With r2SCAN meta-GGA, we obtain for Fe$_{3}$Nb$_{2}$Rh (P6$_{3}$/mmc) an optical dielectric constant (real part, 633 nm) of -3.2 and an imaginary part of the dielectric function at 633 nm of 28.

Calculations on CaNi4As3 (P4/mmm) with r2SCAN meta-GGA yield an optical dielectric constant (real part, 633 nm) of -2.0 and an imaginary part of the dielectric function at 633 nm of 12.

With r2SCAN meta-GGA, we obtain for HfTi5 (P-62m) an optical dielectric constant (real part, 633 nm) of -0.10 and an imaginary part of the dielectric function at 633 nm of 31.

Calculations on ordered SrAg$_{2}$In$_{0.5}$Al$_{1.5}$ (P-4m2) with r2SCAN meta-GGA yield an optical dielectric constant (real part, 633 nm) of -14 and an imaginary part of the dielectric function at 633 nm of 13.

With r2SCAN meta-GGA, we obtain for CuFeLaNi$_{3}$ (P-6m2) an optical dielectric constant (real part, 633 nm) of -8.4 and an imaginary part of the dielectric function at 633 nm of 25.

Calculations on Sc2AlB2 (Cmmm) with r2SCAN meta-GGA yield an optical dielectric constant (real part, 633 nm) of 5.6 and an imaginary part of the dielectric function at 633 nm of 15.

With r2SCAN meta-GGA, we obtain for Ir$_{2}$Ti$_{4}$Zn$_{3}$ (C2/m) an optical dielectric constant (real part, 633 nm) of 1.5 and an imaginary part of the dielectric function at 633 nm of 20.

With r2SCAN meta-GGA, we obtain for V$_{3}$W$_{2}$ (C2/m) an optical dielectric constant (real part, 633 nm) of -0.10 and an imaginary part of the dielectric function at 633 nm of 25.